Calculated properties

Within r²SCAN, Ga2AlZn3Y6 [#71] ([001] axis strained uniaxially by +1.2%) is found to have a N(E) within ~0.4 eV of EF of 0.563 states/eV per atom, a total energy per atom referenced to zero strain of 1.123 meV atom⁻¹ and a σ (uniaxial, tension positive) of 1.324 GPa.
Within r2SCAN+U+rVV10, Cr3SeBr7 [#156] is found to have a spin splitting between the valence band edges of 0.15 eV and an opposite-spin conduction band edge above the CBM of 1.26 eV.
LaAsS [#62] was studied in r2SCAN shifted to the HSE06 gap, where its refractive index extrapolated to infinite wavelength equals 3.36, its high-frequency dielectric constant equals 11.3, its refractive index at a wavelength of 589 nm equals 4.25, its optical anisotropy Δn in the long-wavelength limit equals 0.409, its Δn at 589 nm equals 2.176 and its energy at which direct absorption first reaches 1 per micrometre equals 1.12 eV.
Within rigid-ion Morse (force field), Mg3ZnSi2O8 [Cm] (+3% uniaxial strain along [001], other dimensions held) is found to have a lowest zone-center optical phonon frequency (negative if imaginary) of 67.76 cm⁻¹.